crystal & symmetry & case & method & remark & result \\
\hline
CrB-type nickel monoboride & - & - & RPA on RPBE's orbitals, for r2SCAN+rVV10's lowest face & - & surface energy by the RPA 1.81 J/m² \\
BiAl₃Te₃ & Cmc2₁, No. 36 & - & r2SCAN+rVV10 & - & density 4.99 g/cm³; cohesive energy 3.40 eV/atom \\
Er$_4$OsBr$_4$ & C2/c, monoclinic & - & r2SCAN meta-GGA & - & bulk modulus 40 GPa \\
melt-quenched amorphous O-Hf (33.3 at.% Hf, balance O) & - & Mn atom occupying a Hf site (Mn$_\text{Hf}$), mean over sites, Fermi level at the valence band's top, against δ-Mn and hcp Hf & r2SCAN meta-GGA & the same calculation in HSE06 failed its lab check; a learned potential made the glass & formation energy (charge +1) 5.90 eV; formation energy (charge 0) 6.22 eV; formation energy (charge -1) 7.72 eV; formation energy (charge -2) 10.15 eV \\
Cs2Ga2P2O & C2/m & - & r2SCAN meta-GGA & - & mean electron mass 0.33 electron masses \\
BaCuSeF & P4/nmm & - & SevenNet-0 (machine-learned potential) & - & volume 21.0 Å³ per atom \\
Ca$_2$HFCl$_2$ & P$\bar{4}$m2, tetragonal & - & optPBE-vdW & - & mean electron mass 0.66 electron masses \\
olivine cobalt(III) phosphate & - & - & PBEsol+DMFT & not the ground state & largest lasting moment of a d shell in the paramagnet 3.735 μB; largest instantaneous moment of a d shell 3.765 μB \\
CoPd$_6$Pt & C2/m, monoclinic & - & r2SCAN meta-GGA & - & sizes of spin moments (with spin-orbit coupling, Co) 2.36 μB; sizes of spin moments (with spin-orbit coupling, Pd) 0.28 μB; sizes of spin moments (with spin-orbit coupling, Pt) 0.32 μB; net spin moment (with spin-orbit coupling) 4.18 μB per formula unit \\
InGeTe3 & P21/m & (010) surface, 8.5 Å film & HSE06 hybrid DFT & - & density of states within about 0.2 eV of the Fermi level 0.209 states/eV per atom \\
hcp Co & P63/mmc & - & r2SCAN meta-GGA & - & percent change of axes for 1 percent of volume (a) 0.31; percent change of axes for 1 percent of volume (c) 0.38 \\
Sc4SnC2Sb & P-6m2 & - & r2SCAN meta-GGA & - & reflectance (450 nm) 44 %; reflectance (550 nm) 52 %; reflectance (633 nm) 54 %; reflectance (650 nm) 53 % \\
ThIrSb & F-43m & temperature: 300 & DFT (PBEsol) & - & lattice thermal conductivity in its best direction at 300 K by the Boltzmann equation in PBEsol 2.03 W/(m K); mean lattice thermal conductivity with one isotope of each element at 300 K by the Boltzmann equation in PBEsol 2.04 W/(m K); share of the heat-carrying phonons' scattering that is by four-phonon collisions at 300 K by the Boltzmann equation in PBEsol 12.0 %; free path beyond which half of the heat is carried at 300 K by the Boltzmann equation in PBEsol 8.3 nm; lattice thermal conductivity along a at 300 K by the Boltzmann equation in PBEsol 2.03 W/(m K); lattice thermal conductivity along b at 300 K by the Boltzmann equation in PBEsol 2.03 W/(m K) \\
SiGe & P-6m2 & - & r2SCAN meta-GGA & - & volume 21.4 Å³ per atom \\
C$_{28}$H$_{26}$N$_4$O$_{10}$S$_2$ & P$\bar{1}$, triclinic & - & r2SCAN+rVV10 & - & energy above hull 201 meV/atom; cohesive energy 5.04 eV/atom; density 1.63 g/cm³ \\
Sc$_2$RhGa$_3$ & Fmmm, orthorhombic & - & r2SCAN meta-GGA & - & electrons per atom (filled shells, Ga 4p) 2.4; band centre from the Fermi level (filled shells, Ga 4p) -3.21 eV \\
TaIrPd$_2$ & Amm2, orthorhombic & - & r2SCAN meta-GGA & - & states at the Fermi level 0.33 per eV per atom \\
Ba2TeBr2 & R-3m & - & r2SCAN0 & - & theoretical band gap 4.40 eV \\
Cd$_2$P$_2$Se$_6$ (cadmium phosphorus triselenide) & R$\bar{3}$, rhombohedral & 300 K & r2SCAN+rVV10 & - & lattice thermal conductivity within one 100 nm grain (a) 1.3 W/(m K); lattice thermal conductivity within one 100 nm grain (b) 1.3 W/(m K); lattice thermal conductivity within one 100 nm grain (c) 0.33 W/(m K) \\
Sn$_2$S$_3$Te & P$\bar{3}$m1, trigonal & (0001) biaxial strain, ε = +0.5% & rVV10 & - & lowest optical phonon at the zone centre (negative if imaginary) 54.31 cm⁻¹ \\
LaWC$_2$ & Pnma, orthorhombic & - & r2SCAN meta-GGA & - & electrons per atom (filled shells, La 5d) 2.0; electrons per atom (filled shells, La 4f) 0.2; band centre from the Fermi level (filled shells, La 4f) -2.40 eV; electrons per atom (filled shells, W 5d) 4.6; electrons per atom (filled shells, C 2p) 3.2; band centre from the Fermi level (filled shells, C 2p) -3.54 eV \\
CuCr$_4$RhSe$_8$ & F$\bar{4}$3m, cubic & - & r2SCAN meta-GGA & - & electrons per atom (filled shells, Cu 3d) 9.7; band centre from the Fermi level (filled shells, Cu 3d) -2.27 eV; electrons per atom (filled shells, Cr 3d) 4.8; band centre from the Fermi level (filled shells, Cr 3d) -2.35 eV; electrons per atom (filled shells, Rh 4d) 8.1; band centre from the Fermi level (filled shells, Rh 4d) -2.39 eV \\
LaCoSeO$_6$ & P312, trigonal & - & r2SCAN+U & - & rms displacement along one axis at 298 K (La) 0.076 Å; rms displacement along one axis at 298 K (Co) 0.060 Å; rms displacement along one axis at 298 K (Se) 0.058 Å; rms displacement along one axis at 298 K (O) 0.081 Å \\
RbBeI$_3$ & C2/m, monoclinic & - & r2SCAN+rVV10 & - & electrons per atom (filled shells, Rb 4p) 6.0; band centre from the valence band top (filled shells, Rb 4p) -10.10 eV; electrons per atom (filled shells, I 5p) 5.3; band centre from the valence band top (filled shells, I 5p) -1.38 eV \\
La$_2$CuZrO$_6$ & P2$_1$/m, monoclinic & - & r2SCAN meta-GGA & - & energy above hull 29 meV/atom; cohesive energy 6.59 eV/atom; density 6.61 g/cm³ \\
Mn$_3$AsPo$_2$ & I4/mmm, tetragonal & - & r2SCANh & - & band gap by r2SCANh 1.06 eV; excess of the least direct gap over the band gap by r2SCANh 0.02 eV \\
YS$_2$ (yttrium disulfide) & Pnma, orthorhombic & - & r2SCAN with spin–orbit coupling & - & r2SCAN gap with the coupling 0.56 eV \\
Ca2MgGe2 & P4/mbm & - & r2SCAN meta-GGA & - & magnetisation 0.040 T; spin polarisation at Fermi level 23 % \\
Ag$_3$TcI$_2$Cl$_6$ & C2/m, monoclinic & - & r2SCAN+rVV10 & - & net moment 0.17 μB per atom \\
CdZnS2 & P-4m2 & (100) surface, ending in CdS over ZnS and, on the other side, ending in ZnS over CdS & r2SCAN meta-GGA & - & mean surface energy 0.49 J/m²; filled surface states above valence top 0.13 eV; mean tensile surface stress averaged over directions 0.2 N/m \\
Sr$_6$In$_2$NF & Fm$\bar{3}$m, cubic & Ga atom occupying an In lattice site (Ga$_\text{In}$), 1 out of 8 & PET-OMat-S (machine-learned potential) & - & substitution energy 0.38 eV \\
film of CdZnTe$_2$(100) [zincblende (110)] on CaZrO$_3$(100) & - & - & r2SCAN+rVV10 with HSE06 band edges & - & valence offset (film less substrate) 2.95 eV; conduction offset (film less substrate) -1.15 eV \\